RbNaAgAs (P21/m) / r²SCAN+rVV10 / field gradient Vzz (Rb) -2.85 ×10²¹ V/m² / field gradient's asymmetry (Rb) 0.59 / quadrupole coupling size (Rb) 9.20 MHz / highest NQR line (Rb) 4.86 MHz / field gradient Vzz (Na) 0.72 ×10²¹ V/m² / field gradient's asymmetry (Na) 0.16
Ni2Pd3Cu4 (C2/m) / r2SCAN / field gradient Vzz (Ni) -5.62 ×10²¹ V/m² / field gradient's asymmetry (Ni) 0.03 / quadrupole coupling size (Ni) 22.0 MHz / highest NQR line (Ni) 11.0 MHz